First-principles data

1. trigonal Li₃CeSb₂ (P3̄m1): r²SCAN shifted to the HSE06 gap calculated onset–gap separation (E_onset − E_gap) 0.90 eV, direct optical absorption onset E_onset at 10 μm⁻¹ 1.63 eV, coefficient of direct absorption for 589 nm light 31 per μm, ideal solar cell efficiency for a 0.5 μm thick absorber with direct absorption only 8.2 %
2. orthorhombic GdTeAt (Pmmn): r²SCAN+rVV10 shifted to the HSE06 gap calculated onset–gap separation (E_onset − E_gap) 0.36 eV, direct optical absorption onset E_onset at 10 μm⁻¹ 2.65 eV, coefficient of direct absorption for 589 nm light 0.00 per μm, ideal solar cell efficiency for a 0.5 μm thick absorber with direct absorption only 12.4 %